First-principles data

When Mg2In2Se5 (P-3m1) (wavelength: 670, thickness: 2000, diameter: 20, bias: 3, gap: HSE06, bands: semilocal, shift: 0.52) is calculated with HSE06, with r2SCAN's spin-orbit correction and a shift set by hand (remark: with an input set by hand), the calculated photodiode band gap is 1.84 eV.